## C7H12ClCuN5O6 (space group P-1)
r2SCAN+rVV10 results
theoretical band gap: 1.5 eV

## TiV2Mn3 (space group P4/mmm)
DFT-r2SCAN results
elastic shear modulus: 78.4 GPa
Young's modulus of elasticity: 162 GPa
Poisson ratio: 0.03
density: 6.55 g/cc
K: 55.5 GPa
universal anisotropy factor AU: 0.27